AFQMC on the volume (with the RPA's size correction) predicts that AgGa2AsSe2 [I-4m2, tetragonal] has a bulk modulus by AFQMC of 64 GPa, a volume by AFQMC of 23.92 Å³ per atom and a correction by AFQMC to the volume of 0.2 %.